Ta₄Zr₄SiGe₃ (space group Pm, monoclinic), cell parameters taken from Zr₄Mo₄SiGe₃
functional: HISS
N(E) within ~0.4 eV of E_F: 0.373 states/eV per atom

La4SbP2Se (space group P2/m)
functional: DFT (r2SCAN)
N(E) within ~0.4 eV of E_F: 0.306 states/eV per atom

Zr4TaWAu2 (space group Pmma), 2 + 2 superlattice
functional: DFT (PBEsol)
N(E) within ~0.4 eV of E_F: 0.898 states/eV per atom

Ni₄HfMg₃ (space group P4/mmm, tetragonal), neutral H at an interstitial site, supercell size: 32 atoms
functional: hybrid DFT (HSE06)
N(E) within ~0.4 eV of E_F: 0.430 states/eV per atom

BiPt₁₄Si₂₀ (space group P1, triclinic), two solute atoms far from each other
functional: r2SCAN-L
N(E) within ~0.4 eV of E_F: 0.267 states/eV per atom

Sc2Pt2Ga3Al (space group Cm)
functional: DFT (PBEsol)
N(E) within ~0.4 eV of E_F: 0.391 states/eV per atom

Hf2Ti3ZrN6 (space group P-3m1)
functional: DFT (LDA)
N(E) within ~0.4 eV of E_F: 0.393 states/eV per atom

VTi₃C₂P₂ (space group P6̄m2, hexagonal), P6̄m2 ordered phase, 20% dissimilar pairs
functional: TM
N(E) within ~0.4 eV of E_F: 0.457 states/eV per atom

Mo₄Ta₄S₂Se₁₃I (space group Cm, monoclinic)
functional: DFT (LDA)
N(E) within ~0.4 eV of E_F: 0.456 states/eV per atom

Li₄Y₃Ge₄ (space group Immm, orthorhombic)
functional: hybrid DFT (HSE06)
N(E) within ~0.4 eV of E_F: 0.192 states/eV per atom

inverse spinel Fe₃O₄, external pressure of 20 GPa
functional: hybrid DFT (HSE06)
N(E) within ~0.4 eV of E_F: 0.191 states/eV per atom
spin polarisation near the Fermi level: -100 %

CuPdPtFe (space group I4̄m2, tetragonal), neutral Cu on the Fe site, supercell size: 32 atoms
functional: DFT (r2SCAN)
N(E) within ~0.4 eV of E_F: 0.427 states/eV per atom
spin polarisation near the Fermi level: -40.07 %
M_tot per cell: 28.68 μB
largest local spin magnetic moment μ_spin: 3.499 μB

VNb₃Ta₄C₈ (space group P2/m, monoclinic), neutral O at an interstitial site, supercell size: 32 atoms
functional: HISS
N(E) within ~0.4 eV of E_F: 0.255 states/eV per atom

WMoTa₁₀ (space group C2/m, monoclinic), -1.5% (001) biaxial strain
functional: DFT (LDA)
N(E) within ~0.4 eV of E_F: 1.097 states/eV per atom

CdTlAu₂Sc₄ (space group P4/mmm, tetragonal), superlattice, 1/1 stacking
functional: TM
N(E) within ~0.4 eV of E_F: 0.901 states/eV per atom

Mn2FeAs (space group F-43m), neutral Mn vacancy (next to 4 As and 4 Mn), 32-atom cell
functional: mBEEF
remark: doubtful: the cells may be in different spin or electronic states, so their differences needn't come from the stated change
N(E) within ~0.4 eV of E_F: 0.799 states/eV per atom
spin polarisation near the Fermi level: -11.09 %
M_tot per cell: 45.26 μB
largest local spin magnetic moment μ_spin: 2.806 μB

Zr7TiN8 (space group P4/mmm)
functional: hybrid DFT (HSE06)
N(E) within ~0.4 eV of E_F: 0.284 states/eV per atom

NbTa₂Hf₃C₆ (space group P3m1, trigonal), Sc atom occupying a Hf lattice site (site 2 of 3), on 1 of 9 sublattice sites
functional: DFT (PBEsol)
N(E) within ~0.4 eV of E_F: 0.256 states/eV per atom

D03 GaFe₃ (space group Fm3̄m, cubic)
functional: DFT (LDA)
N(E) within ~0.4 eV of E_F: 0.911 states/eV per atom
spin polarisation near the Fermi level: -35.84 %
largest local spin magnetic moment μ_spin: 2.447 μB
experiment: ordered moment 2.18 μB (for Fe, 298 K, site D)

PtZn8 (space group I4/mmm)
functional: HISS
N(E) within ~0.4 eV of E_F: 0.201 states/eV per atom

FeY₆Te₂ (space group P6̄2m, hexagonal), Se atom occupying a Te lattice site, on 1 of 6 sublattice sites
functional: r2SCAN+rVV10
N(E) within ~0.4 eV of E_F: 0.827 states/eV per atom
spin polarisation near the Fermi level: 5.91 %
M_tot per cell: 4.466 μB
largest local spin magnetic moment μ_spin: 2.606 μB

W₂Ca₃N₆ (space group I4/mmm, tetragonal)
functional: TASK
N(E) within ~0.4 eV of E_F: 0.067 states/eV per atom

Sc15RuN16 (space group Im-3m)
functional: DFT (PBEsol)
N(E) within ~0.4 eV of E_F: 0.201 states/eV per atom
spin polarisation near the Fermi level: -20.86 %
largest local spin magnetic moment μ_spin: 0.506 μB

Zn₂Ni₃Ba (space group P6/mmm, hexagonal), neutral Ni on the Zn site, supercell size: 36 atoms
functional: hybrid DFT (HSE06)
N(E) within ~0.4 eV of E_F: 0.326 states/eV per atom